First-principles data

1. GdScO$_2$ [R$\bar{3}$m], at 12 GPa: LDA+U+SOC magnetic moment 1.7 μ_B/atom